First-principles data

gupeiite (Fe3Si) / r2SCAN meta-GGA / total spin moment per formula unit 6.55 μB
CdP2H6I2 in No. 74 / r2SCAN+rVV10 / magnetic moment 0.00 μB per formula unit
LiCuCl2 in P63/mmc / r2SCAN meta-GGA / total magnetic moment per formula unit 0.00 μB
Cs3LaF6 in R-3 / r2SCAN meta-GGA / net magnetic moment 0.00 μB per formula unit
AlAsO3 in R-3 / r2SCAN meta-GGA / net magnetic moment per formula unit 0.00 μB
Cd4TeSe3 in No. 25 / B3LYP / total spin moment 0.00 μB per formula unit
Zr2Al3 in Fdd2 / r2SCAN meta-GGA / total spin moment per formula unit 0.00 μB
CsKBe2O3 in No. 12 / r2SCAN+rVV10 / magnetic moment 0.00 μB per formula unit
Li2Ag5Cd in No. 55 / r2SCAN meta-GGA / net moment 0.00 μB per formula unit
ZrV2N in No. 129 / r2SCAN meta-GGA / net magnetic moment 0.00 μB per formula unit
Ti2O3F2 in No. 65 / r2SCAN+rVV10 / magnetic moment 0.00 μB per formula unit
UGeO4 in No. 141 / PBEsol+U (remark: other calculations of this phase find no net moment) / net magnetic moment 2.00 μB per formula unit
LuSnSbO6 in No. 149 / r2SCAN meta-GGA / net moment per formula unit 0.00 μB
ScZrInN in No. 186 / r2SCAN meta-GGA / magnetic moment 0.00 μB/formula unit
Sc3NiGe3 in No. 12 / r2SCAN meta-GGA / total spin moment per formula unit 0.00 μB
In2IBr in No. 123 / GGA-PBE / net moment 0.00 μB/formula unit
IrF4 in No. 19 / r2SCAN meta-GGA / net magnetic moment 1.0 μB per formula unit
Li3MnCl6 in C2 / r2SCAN+U / magnetic moment 4.0 μB/formula unit
PbCe8Cu2O20 in I41/a / r2SCAN meta-GGA (remark: the magnetic order is undecided) / magnetic moment 0.00 μB/formula unit
HfBi2 in No. 58 / r2SCAN+rVV10 / net magnetic moment 0.00 μB per formula unit
InGaN2 in No. 33 / r2SCAN+rVV10 / net magnetic moment 0.00 μB per formula unit
V2SnC MAX phase in P63/mmc / r2SCAN meta-GGA / total magnetic moment 0.00 μB/formula unit
Mn3Ge in No. 221 / DFT-LDA (remark: other calculations of this phase find no net moment) / net moment 4.66 μB/formula unit
CaCoNiGe2 in I-4m2 / HSE06 hybrid DFT (remark: other calculations of this phase find no net moment) / net moment per formula unit 1.40 μB
As2P2Te in P21 / r2SCAN meta-GGA / magnetic moment 0.00 μB per formula unit
KRbCd2Ru2Cl12 in No. 5 / HSE06 hybrid DFT (remark: another spin order may be lower) / net moment per formula unit 2.00 μB
KBaBiZrO6 in F-43m / GGA-PBEsol / magnetic moment per formula unit 0.00 μB
ThAuSn in No. 156 / r2SCAN meta-GGA / total magnetic moment 0.00 μB/formula unit
CaFeO(AsO4) in No. 19 / HSE06 hybrid DFT / net moment per formula unit 0.00 μB
MnFeSi2 in No. 4 / r2SCAN meta-GGA / total magnetic moment 3.14 μB per formula unit
K3NiO3 in No. 12 / r2SCAN meta-GGA / magnetic moment 0.00 μB/formula unit
CaFeCuC in No. 129 / r2SCAN meta-GGA / net moment 0.00 μB per formula unit